Computed values

At the MS1 level, ordered Ba₁.₅Sr₀.₅CaTcO₆ in No. 81 (remark: doubtful: it includes the strain energy of another functional's geometry) shows an enthalpy of mixing ΔH_mix from the I4/m end members Ba₂CaTcO₆ and Sr₂CaTcO₆ of 5.226 meV per atom.